DFT results

According to PBEsol+DMFT, NiVAs (Pnma, orthorhombic) (+3% axial strain in the [100] direction) has a largest persistent d-electron local moment in the paramagnet of 0.300 Bohr magnetons, an instantaneous d-shell moment (maximum over sites) of 1.936 Bohr magnetons and a ratio of the quasiparticle effective mass to the band mass of 1.365.
According to HSE, perovskite cesium calcium chloride has a formation enthalpy of -2.44 eV/atom.
According to r²SCAN, TlHSeO3 (P-1) has a hull distance of 0.0 meV/atom, an atomization energy per atom of 3.49 eV/atom, a ρ<sub>calc</sub> of 5.96 g/cc and a formation energy per atom including spin-orbit coupling of -0.879 eV/atom.
At the r²SCAN level, SnIrO4 (Cmmm) shows a real dielectric function ε<sub>1</sub>(633 nm) of 4.8 and an absorptive part ε<sub>2</sub> of the complex permittivity for 633 nm light of 0.31.
At the GGA-PBEsol level, Pb<sub>3</sub>Ge<sub>5</sub> (R3m, rhombohedral) (remark: without LO-TO splitting) shows a highest optical phonon frequency at Γ of 279 cm⁻¹.
At the r²SCAN, by a search for non-collinear orders level, Fe<sub>3</sub>Ag<sub>5</sub>F<sub>14</sub> (R-3m, rhombohedral) shows a net magnetic moment (non-collinear calculation) of 0.00 μB per formula unit.
At the r²SCAN+U level, CuSbO3F (P-1) shows a 3d-projected electron count per Cu site in the occupied bands of 9.2, a Cu 3d-band center vs. VBM (occupied states) of -3.22 eV, a 5s-projected electron count per Sb site in the occupied bands of 0.7, a Sb 5s-band center vs. VBM (occupied states) of -8.67 eV, a 5p-projected electron count per Sb site in the occupied bands of 1.1 and a Sb 5p-band center vs. VBM (occupied states) of -5.24 eV.
At the r²SCAN level, Al<sub>2</sub>IrNb (P4/mmm, tetragonal) shows a ratio of absorption cross-section to particle volume for a small sphere suspended in water at wavelengths of 400 to 700 nm of 14 μm²/μm³ and a ratio of absorption cross-section to particle volume for a small sphere suspended in water at wavelengths of 700 to 1350 nm of 5.4 μm²/μm³.
At the PET-MAD-S 1.6 (machine-learned potential) level, PtNb<sub>2</sub> (I4/mcm, tetragonal) (at a pressure of 12 GPa) (remark: without LO-TO splitting) shows a highest optical phonon frequency at Γ of 290 cm⁻¹.
According to r²SCAN, SrMg11Pt (C2/m) has a perceptual lightness L* of 90, a CIE a* of 0.00, a color parameter b* of 1 and a C*<sub>ab</sub> of 1.
At the r²SCAN level, BaH<sub>2</sub>TeO<sub>2</sub>F<sub>4</sub> (Pmn2<sub>1</sub>, orthorhombic) shows an avg. on-site spring constant k of Ba of 95 N/m, an avg. on-site spring constant k of H of 259 N/m, an avg. on-site spring constant k of Te of 427 N/m, an avg. on-site spring constant k of O of 395 N/m and an avg. on-site spring constant k of F of 82 N/m.
According to HSE, In<sub>2</sub>CuTlTe<sub>4</sub> (I-4, tetragonal) has a computed minimum direct band gap of 1.09 eV.
According to N12-SX, Zn2Ge3O8 (C2/m) has a computed energy gap of 4.40 eV.
At the r²SCAN+rVV10 level, the KTbS<sub>2</sub>(10-14) (R-3m)/TlBiS<sub>2</sub>(10-14) (R-3m) interface shows an interface separation energy of 0.93 J/m², a minimum interfacial distance of 2.76 Å and an interface dipole (ID) of -0.49 eV.
At the HSE level, InAg<sub>2</sub>Ca (P4/mmm, tetragonal) shows an elastic stiffness constant C<sub>33</sub> of 62.53 GPa, an elastic stiffness constant C<sub>44</sub> of 23.38 GPa, a Poisson's ratio (Voigt–Reuss–Hill average) of 0.317, a longitudinal sound speed in the polycrystalline material of 3.355 km s⁻¹, a speed of sound (shear waves, polycrystal) of 1.736 km s⁻¹ and an elastic Debye temperature θ<sub>D</sub> of 203.8 K.
According to r²SCAN+rVV10, Nb<sub>2</sub>BiO<sub>7</sub> (P2<sub>1</sub>/c, monoclinic) has a cell volume per atom of 13.4 Å³ per atom.
According to r²SCAN, SrDyIO6 (P-31c) has a first-neighbor distance r(I–O) of 1.88 Å, a first-neighbor distance r(Dy–O) of 2.27 Å and a first-neighbor distance r(Sr–O) of 2.55 Å.
At the r²SCAN+rVV10 shifted to the HSE06 gap level, K3LaU2Se6 (C2/m) shows a zero-frequency electronic refractive index of 2.52, an optical permittivity ε<sub>opt</sub> of 6.33, a n at 589 nm of 2.06, an optical birefringence (λ → ∞) of 0.521, a birefringence at 589 nm of 0.296 and a photon energy at which the direct absorption coefficient reaches 1 μm⁻¹ of 1.26 eV.
According to r²SCAN with HSE06 band edges, Li on the Cd site (Li<sub>Cd</sub>) in wurtz-stannite CdLi<sub>2</sub>SiS<sub>4</sub> has an unpaired-spin count for q = +1 of 0.00, an unpaired-spin count for q = 0 of 1 and an unpaired-spin count for q = -1 of 0.00.
At the r²SCAN level, IrPt5 (C2/m) shows an unscreened Drude plasma frequency ħω_p of 6.39 eV, a lowest of the three principal unscreened plasma energies of 5.43 eV, a −Re(ε)/Im(ε) at a wavelength of 633 nm of 1.1, a solar absorptance of an opaque sample of 19 %, a VLT (10 nm film) of 15 % and a spectral width of the hyperbolic regime of 0.00 eV.
According to r²SCAN, CoNi5Ga2 (Pbam) has a cell volume per atom of 11.2 Å³ per atom.
According to r²SCAN, ZrHf<sub>2</sub>Ba<sub>3</sub>O<sub>9</sub> (P-3m1, trigonal) has a hull distance of 0.0 meV/atom, an atomization energy per atom of 6.97 eV/atom, a ρ<sub>calc</sub> of 7.58 g/cc and a formation energy per atom including spin-orbit coupling of -3.633 eV/atom.
At the r²SCAN level, Sn<sub>2</sub>InPt<sub>2</sub>NiCe<sub>3</sub> (Amm2, orthorhombic) shows a Fermi-level DOS including spin-orbit effects of 1.19 per eV per atom.
According to r²SCAN+rVV10, a-Al<sub>0.76</sub>Hf<sub>0.15</sub>Si<sub>0.09</sub>O<sub>1.62</sub> (remark: a learned potential made the glass) has an optical relative permittivity ε<sub>opt</sub> of 3.01 and a relative permittivity ε<sub>r</sub> (static) of 9.85.
At the r²SCAN level, AgHfY<sub>2</sub> (P4/mmm, tetragonal) shows a principal EFG component V<sub>zz</sub> at the Y site of -3.61 ×10²¹ V/m², an yttrium electric field gradient (EFG) asymmetry parameter of 0.00, a principal EFG component V<sub>zz</sub> at the Hf site of 11.8 ×10²¹ V/m², a hafnium electric field gradient (EFG) asymmetry parameter of 0.00, a size of the Hf NMR quadrupolar coupling C<sub>Q</sub> of 959 MHz and a highest nuclear quadrupole resonance frequency of hafnium of 205 MHz.
At the r²SCAN level, the Ge 3d core level of YRh2Ge2 (I4/mmm) (reference: germanium, in space group 227) shows a binding energy below the Fermi energy of 28.80 eV, a XPS binding energy shift of -0.56 eV, a core-level shift excluding final-state screening of -0.24 eV and a screening correction to the initial-state core-level shift of -0.32 eV.
According to r²SCAN+rVV10 with HSE06 band edges, a missing Mg atom (v<sub>Mg</sub>) in Al<sub>2</sub>Mg<sub>2</sub>Se<sub>5</sub> (P-3m1, trigonal) has a zero-phonon line for electron capture in charge state -1 of 1.03 eV, a relaxation energy E<sub>rel</sub> (electron capture, initial charge -1) of 0.49 eV, a mean phonon energy E<sub>ph</sub> for capture of an electron by the -1 charge state of 35 meV, a lower bound on the HR factor for electron capture at charge -1 of 14.1, a configuration-coordinate crossing-point barrier for electron capture by the -1 charge state of 0.15 eV and an emission peak energy for radiative electron capture in charge state -1 of 0.54 eV.
At the GGA-PBEsol level, a neutral missing Co atom (v<sub>Co</sub>) (next to 6 Co, 1 Ni and 5 Pd) in Ni<sub>3</sub>Pd<sub>4</sub>Co<sub>5</sub> (Cm, monoclinic) (supercell of 36 atoms) shows a mean radial displacement of the defect's first coordination shell (positive outward) of 0.004 Å and a maximum host-atom displacement Δr<sub>max</sub> of 0.102 Å.
At the r²SCAN+rVV10 with HSE06 band edges level, AlAsO<sub>4</sub>(0001) (P3<sub>1</sub>21) on top of Ho<sub>2</sub>O<sub>2</sub>Se(0001) (P-3m1) (remark: 4f levels left out) shows a valence band lineup (AlAsO<sub>4</sub> measured from Ho<sub>2</sub>O<sub>2</sub>Se) of -4.32 eV and a conduction band lineup (AlAsO<sub>4</sub> measured from Ho<sub>2</sub>O<sub>2</sub>Se) of -1.05 eV.
At the r²SCAN+U level, VTaBa<sub>2</sub>O<sub>6</sub> (I4/mmm, tetragonal) shows an O c-axis RMS displacement at 298 K of 0.076 Å and a root mean square atomic displacement (O, ⊥ c, 298 K) of 0.075 Å.
According to r²SCAN + SOC, Al<sub>3</sub>YC<sub>3</sub> (P6<sub>3</sub>/mmc, hexagonal) has a magnitude of the valence-band spin splitting of 0.00 meV, a valence-band linear Rashba/Dresselhaus spin-splitting coefficient of 0.00 eV Å, a conduction band spin-splitting energy of 0.00 meV and a conduction band spin splitting parameter α<sub>c</sub> of 0.00 eV Å.
At the r²SCAN+rVV10 with HSE06 band edges level, I on Te's site in HgBeTe2 (I-42d) shows an ε(1-/1+) − E<sub>v</sub> of 1.72 eV and an E<sub>c</sub> − ε(1-/1+) of 0.19 eV.